Simulation summary

1. K$_2$ZrPoO$_6$ (Fm$\bar{3}$m): SCAN+rVV10 conventional cell volume (40 atoms) 556.0 Å³
2. CuIn$_2$AsTe$_2$ (I$\bar{4}$m2): HSE06+D3 conventional cell volume (12 atoms) 340.9 Å³
3. Zr$_3$TiO$_8$ (I$\bar{4}$2m): r²SCAN conventional cell volume 265.9 Å³, number of formula units Z 2, volume per atom 11.08 Å³
4. EuAcBe2Si2 (P63/mmc): r²SCAN conventional cell volume (12 atoms) 252.2 Å³
5. K2NaSb (F-43m): HSE conventional cell volume (16 atoms) 536.8 Å³
6. CaZnAl (Imma): r²SCAN conventional cell volume (12 atoms) 243.0 Å³
7. carbon (Fd$\bar{3}$m): LAK conventional cell volume 45.82 Å³, number of atoms in the cell 8
8. HfTi2O6 (Cm): MACE-MPA-0 (machine-learned potential) conventional cell volume 217.5 Å³, number of formula units Z 2
9. K$_2$MnTe$_2$ (Ibam): GGA-PBE conventional cell volume 733.6 Å³, number of formula units Z 4
10. MgSc2In (P4/mmm): DFT-LDA conventional cell volume 83.69 Å³, number of atoms in the cell 4
11. EuNiZnAl$_2$ (Fmm2): r²SCAN conventional cell volume 366.0 Å³, number of formula units Z 4
12. MnB$_3$ (P$\bar{6}$m2): r²SCAN conventional cell volume 29.32 Å³, number of atoms in the cell 4
13. Bi$_2$FeIrO$_8$ (Cmmm): r2SCAN+U conventional cell volume 305.0 Å³, number of formula units Z 2
14. molybdenum trioxide (I23): r2SCAN+U conventional cell volume (32 atoms) 427.5 Å³, volume per atom 13.36 Å³
15. H$_3$TeCCl$_3$ (P2$_1$/c): PET-MAD-S 1.6+D3(BJ) (machine-learned potential) conventional cell volume (32 atoms) 601.0 Å³
16. NaLiZnPbSe$_4$ (Pc): PET-OMat-S (machine-learned potential) conventional cell volume (Z = 2) 460.6 Å³
17. YIr$_2$Ga$_2$ (P4/nmm): GGA-PBE conventional cell volume 183.4 Å³, number of formula units Z 2, volume per atom 18.34 Å³
18. InAlP$_2$ (P3m1): PET-OMAD-S (machine-learned potential) conventional cell volume (4 atoms) 91.33 Å³
19. Mn$_3$Al$_2$Si (Cmmm): r²SCAN (remark: doubtful: it relaxed to a cell whose proportions differ from the given one's by over 8%) conventional cell volume (Z = 2) 152.6 Å³
20. In3GaP4 (P-43m): GGA-PBEsol conventional cell volume 192.1 Å³, number of atoms in the cell 8
21. copper(I) sulfide (Pn$\bar{3}$m): PET-OMAD-S (machine-learned potential) conventional cell volume (6 atoms) 115.7 Å³
22. MgCd3S4 (P-43m): r²SCAN conventional cell volume 197.7 Å³, number of formula units Z 1, volume per atom 24.71 Å³
23. BaSbAs (P2$_1$/m): r2SCAN+SOC conventional cell volume (6 atoms) 197.2 Å³
24. LaIr2AlB (Cmcm): r²SCAN conventional cell volume 346.0 Å³, number of formula units Z 4